S$_{4}$Y$_{5}$Zn in No. 87 | r2SCAN | states at the Fermi level per eV per atom of its element (Y 4d) 0.45 | states at the Fermi level per eV per atom of its element (Zn 3d) 0.010 | states at the Fermi level per eV per atom of its element (S 3p) 0.066
CoNiP$_{6}$ in No. 12 | r2SCAN | states at the Fermi level per eV per atom of its element (Co 3d) 0.65 | states at the Fermi level per eV per atom of its element (Ni 3d) 0.87 | states at the Fermi level per eV per atom of its element (P 3p) 0.24
Ga$_{2}$Hf$_{3}$Sb in No. 57 | r2SCAN | states at the Fermi level per eV per atom of its element (Hf 5d) 0.70 | states at the Fermi level per eV per atom of its element (Ga 4s) 0.029 | states at the Fermi level per eV per atom of its element (Ga 4p) 0.18 | states at the Fermi level per eV per atom of its element (Sb 5s) 0.011 | states at the Fermi level per eV per atom of its element (Sb 5p) 0.086
CoGe$_{3}$Pt$_{4}$Y$_{2}$ in No. 115 | r2SCAN | states at the Fermi level per eV per atom of its element (Y 4d) 0.61 | states at the Fermi level per eV per atom of its element (Co 3d) 0.56 | states at the Fermi level per eV per atom of its element (Pt 5d) 0.44 | states at the Fermi level per eV per atom of its element (Ge 4s) 0.030 | states at the Fermi level per eV per atom of its element (Ge 4p) 0.35
Nb$_{3}$Ni$_{2}$Pt$_{3}$ in No. 71 | r2SCAN | states at the Fermi level per eV per atom of its element (Nb 4d) 1.05 | states at the Fermi level per eV per atom of its element (Ni 3d) 0.90 | states at the Fermi level per eV per atom of its element (Pt 5d) 0.38
Ge$_{13}$Ir$_{4}$Tb$_{3}$ in No. 223 | r2SCAN | states at the Fermi level per eV per atom of its element (Tb 5d) 0.34 | states at the Fermi level per eV per atom of its element (Ir 5d) 0.24 | states at the Fermi level per eV per atom of its element (Ge 4s) 0.048 | states at the Fermi level per eV per atom of its element (Ge 4p) 0.29
GaPZr$_{3}$ in No. 63 | r2SCAN | states at the Fermi level per eV per atom of its element (Zr 4d) 0.70 | states at the Fermi level per eV per atom of its element (Ga 4s) 0.011 | states at the Fermi level per eV per atom of its element (Ga 4p) 0.25 | states at the Fermi level per eV per atom of its element (P 3p) 0.039
Zr8Fe2Pd in C2/m | r2SCAN | states at the Fermi level per eV per atom of its element (Zr 4d) 0.77 | states at the Fermi level per eV per atom of its element (Fe 3d) 0.52 | states at the Fermi level per eV per atom of its element (Pd 4d) 0.27
AsS$_{2}$Zr$_{2}$ in No. 166 | r²SCAN+rVV10 | states at the Fermi level per eV per atom of its element (Zr 4d) 0.78 | states at the Fermi level per eV per atom of its element (As 4s) 0.013 | states at the Fermi level per eV per atom of its element (As 4p) 0.096 | states at the Fermi level per eV per atom of its element (S 3p) 0.17
Ag$_{3}$SiSr in No. 129 | r2SCAN | states at the Fermi level per eV per atom of its element (Sr 4d) 0.80 | states at the Fermi level per eV per atom of its element (Ag 4d) 0.040 | states at the Fermi level per eV per atom of its element (Si 3p) 0.29
Ag$_{3}$Al$_{2}$Au$_{3}$ in No. 189 | r2SCAN | states at the Fermi level per eV per atom of its element (Ag 4d) 0.032 | states at the Fermi level per eV per atom of its element (Au 5d) 0.068 | states at the Fermi level per eV per atom of its element (Al 3p) 0.28
PdRh$_{2}$Y$_{3}$ in No. 123 | r2SCAN | states at the Fermi level per eV per atom of its element (Y 4d) 0.47 | states at the Fermi level per eV per atom of its element (Rh 4d) 0.50 | states at the Fermi level per eV per atom of its element (Pd 4d) 0.16
IrMgRh$_{2}$ in No. 44 | r2SCAN | states at the Fermi level per eV per atom of its element (Rh 4d) 0.72 | states at the Fermi level per eV per atom of its element (Ir 5d) 0.54
MoPd$_{4}$V in No. 47 | r2SCAN | states at the Fermi level per eV per atom of its element (V 3d) 0.97 | states at the Fermi level per eV per atom of its element (Mo 4d) 1.14 | states at the Fermi level per eV per atom of its element (Pd 4d) 0.31
AsBiHg in No. 160 | r²SCAN+rVV10 | states at the Fermi level per eV per atom of its element (Hg 5d) 0.002 | states at the Fermi level per eV per atom of its element (Bi 6s) 0.023 | states at the Fermi level per eV per atom of its element (Bi 6p) 0.15 | states at the Fermi level per eV per atom of its element (As 4s) 0.018 | states at the Fermi level per eV per atom of its element (As 4p) 0.22
Co$_{5}$NdP$_{3}$ in No. 62 | r2SCAN | states at the Fermi level per eV per atom of its element (Nd 5d) 0.22 | states at the Fermi level per eV per atom of its element (Co 3d) 0.32 | states at the Fermi level per eV per atom of its element (P 3p) 0.089
CoPt$_{12}$Sn$_{3}$ in No. 123 | r2SCAN | states at the Fermi level per eV per atom of its element (Co 3d) 0.46 | states at the Fermi level per eV per atom of its element (Pt 5d) 0.54 | states at the Fermi level per eV per atom of its element (Sn 5s) 0.023 | states at the Fermi level per eV per atom of its element (Sn 5p) 0.068
AgNiY$_{3}$ in No. 12 | r2SCAN | states at the Fermi level per eV per atom of its element (Y 4d) 1.05 | states at the Fermi level per eV per atom of its element (Ni 3d) 0.32 | states at the Fermi level per eV per atom of its element (Ag 4d) 0.054
Co$_{4}$In$_{9}$Y$_{11}$ in No. 65 | r2SCAN | states at the Fermi level per eV per atom of its element (Y 4d) 0.61 | states at the Fermi level per eV per atom of its element (Co 3d) 0.33 | states at the Fermi level per eV per atom of its element (In 5s) 0.032 | states at the Fermi level per eV per atom of its element (In 5p) 0.28
SrSc4Ni5 in P4/mmm | r2SCAN | states at the Fermi level per eV per atom of its element (Sr 4d) 0.64 | states at the Fermi level per eV per atom of its element (Sc 3d) 0.52 | states at the Fermi level per eV per atom of its element (Ni 3d) 0.34
MgZr2Ni9 in P4/mmm | r2SCAN | states at the Fermi level per eV per atom of its element (Zr 4d) 0.18 | states at the Fermi level per eV per atom of its element (Ni 3d) 0.39
Bi$_{2}$InPt$_{7}$Sn$_{2}$ in No. 139 | r2SCAN | states at the Fermi level per eV per atom of its element (Pt 5d) 0.38 | states at the Fermi level per eV per atom of its element (In 5s) 0.21 | states at the Fermi level per eV per atom of its element (In 5p) 0.20 | states at the Fermi level per eV per atom of its element (Sn 5s) 0.062 | states at the Fermi level per eV per atom of its element (Sn 5p) 0.46 | states at the Fermi level per eV per atom of its element (Bi 6s) 0.053
La5PdIn2 in Pbam | r2SCAN | states at the Fermi level per eV per atom of its element (La 5d) 0.98 | states at the Fermi level per eV per atom of its element (La 4f) 0.11 | states at the Fermi level per eV per atom of its element (Pd 4d) 0.21 | states at the Fermi level per eV per atom of its element (In 5s) 0.035 | states at the Fermi level per eV per atom of its element (In 5p) 0.59
Ir$_{2}$Si$_{4}$Y in No. 62 | r2SCAN | states at the Fermi level per eV per atom of its element (Y 4d) 0.22 | states at the Fermi level per eV per atom of its element (Ir 5d) 0.14 | states at the Fermi level per eV per atom of its element (Si 3p) 0.14